r²SCAN run on bismuth iridium oxide Bi2Ir2O7 [Fd-3m] finished: Ir–O nearest-neighbor distance = 2.01 angstrom, Bi–O nearest-neighbor distance = 2.24 angstrom
r²SCAN+rVV10 run on zirconium lead carbide Zr3Pb2C2 [R-3m] finished: incompressibility = 116 GPa
r²SCAN run on Li-Ni-Ir-Zn compound Li2NiIr2Zn [Amm2], (100) facet, nonmagnetic calculation finished: workfunction = 2.8 eV
r²SCAN+rVV10 run on potassium gold antimonide K3Au3Sb2 [R-3m] finished: hole effective mass m_h* in the (001) plane = 0.62 m_e, hole effective mass along the c axis = 0.42 m_e